DFT results

[HSE06] LaZnPO (P4/nmm), (101) face, P termination above ZnO, from the bulk band edges: surface electron affinity = 3.6 eV
[r2SCAN] Sc4O4S3 (Amm2), (100) surface, ending in half a plane of ScO over S, from the bulk band edges: surface electron affinity = 3.4 eV
[HSE06] SrCaZnSbAs (Cmc21), (100) surface, ending in SrCaZnSbAs over SrCaZnSbAs, from the bulk band edges: surface electron affinity = 2.8 eV
[HSE06] SrVO3 (P21/m), (010) surface, 5.9 Å film: surface electron affinity = 1.4 eV
[HSE06@PBE] Bi₂Sb₂STe₅, freestanding sheet: electron affinity = 4.3 eV
[HSE06] LiSr4B3N6 (Im-3m), (211) surface, ending in half a plane of N over half a plane of Sr2B2, N, half a plane of N and LiSr2B, from the bulk band edges: surface electron affinity = 1.3 eV
[PBEsol] KLiZnTe₂ (I4̄m2), (100) face, 17.3 Å film: surface electron affinity = 3.1 eV
[r2SCAN+U] In₂VO₅ (Pna2₁), (100) face, 2 O termination above InV, from the bulk band edges: surface electron affinity = 4.2 eV
[r2SCAN] ZnGeAsP (Cc), (010) face, ZnGeAsP termination above ZnGeAsP, from the bulk band edges: surface electron affinity = 4.0 eV
[HSE06] Ca₂VN₃ (C2/c), (010) face, 2 Ca termination above 2 N, from the bulk band edges: surface electron affinity = 0.4 eV
[HSEsol] Zr₃SSe₅ (P31m), freestanding sheet, 2 layers (remark: doubtful): surface electron affinity = 5.2 eV
[PBEsol] In5PAsSb3 (Imm2), (010) surface, 4.5 Å film: surface electron affinity = 4.0 eV
[HSE06] Ca2NbMoO6 (C2/m), (11-1) surface, ending in O over NbMoO2, from the bulk band edges: surface electron affinity = 2.3 eV
[r2SCAN] thortveitite-type Mg₂As₂O₇, (010) face, Mg termination above 2 O, from the bulk band edges: surface electron affinity = 3.4 eV
[HSE06] CsMn₂V₂O₇Cl (Pma2), (001) face, Mn termination above Cl, from the bulk band edges: surface electron affinity = 2.6 eV
[HSE06] Cs₂PbSbH (P2₁/m), (010) face, 13.9 Å film (remark: doubtful: the run may have ended in a false, metastable or unconverged electronic or spin state): surface electron affinity = 2.0 eV